Simulation summary

Formula  Space group  Functional  Result
triclinic AlBr4Cl6HN3P3  P-1, triclinic  r2SCAN+rVV10 shifted to the HSE06 gap  RI (long-wavelength limit) 1.74; ε∞ 3.04; RI at 589 nm 1.77; Δn (long-wavelength limit) 0.068; optical anisotropy Δn (589 nm) 0.076; Abbe number Vd 39
SrAc2H8  Immm  r2SCAN shifted to the HSE06 gap  RI (long-wavelength limit) 2.23; ε∞ 4.96; RI at 589 nm 2.35; Δn (long-wavelength limit) 0.036; optical anisotropy Δn (589 nm) 0.041; direct absorption onset at α = 1 μm⁻¹ 3.54 eV